First-principles data

| Crystal | Space group | Case | Theory | Result |
|---|---|---|---|---|
| MnS₃TlZr | Cmcm | - | r2SCAN | Fermi-level density of states 0.25 per eV per atom |
| GaSbSn₂ | I-42d | - | r²SCAN+rVV10 | mass density 5.59 g/cm³; E_hull (compound itself excluded from the hull) 82 meV per atom; energy of cohesion 3.21 eV per atom; electronic density of states at the Fermi level N(EF) 0.01 per eV per atom |
| Ga₆PtY | P4/mmm | - | r2SCAN | main component Vzz of the EFG tensor at Y 4.08 ×10²¹ V/m²; asymmetry parameter of the electric field gradient at Y 0.00 |
| C₄H₂₀MnN₄O₁₈V₆ | P-1 | (01-1) face, outermost layer H (out of O₂H₂), subsurface half a plane of H, COH (out of C₂OH₂), half a plane of H, 2 N, CH (out of C₂OH₂), half a plane of H, VO₂, H, O₂H (out of O₂H₂) and O | r²SCAN+U+rVV10 | E_surf 0.3 J m-2 |